Within r2SCAN meta-GGA, YPd2Ga2 in I4/mmm is found to have an elastic constant (C11) of 112 GPa, an elastic constant (C12) of 100 GPa, an elastic constant (C13) of 109 GPa, an elastic constant (C33) of 157 GPa, an elastic constant (C44) of 44.9 GPa and an elastic constant (C66) of 25.3 GPa.

Within r2SCAN+rVV10, C14H20N6O8S2Zn in P-1 is found to have an elastic constant (C45) of 3.3 GPa, an elastic constant (C46) of 0.5 GPa and an elastic constant (C56) of -0.3 GPa.

La4BiPTe2 in P2/m was studied in r2SCAN+rVV10, where its elastic constant (C46) equals 22.0 GPa.

SrCd2Sb2 in P-3m1 was studied in r2SCAN+rVV10, where its elastic constant (C11) equals 86.0 GPa, its elastic constant (C12) equals 30.6 GPa, its elastic constant (C13) equals 25.1 GPa, its elastic constant (C33) equals 70.3 GPa, its elastic constant (C44) equals 15.0 GPa and its elastic constant (C14) equals 2.5 GPa.